TiCuAl (space group F-43m, no. 216)
functional: DFT-LDA
heat of formation: -0.20 eV per atom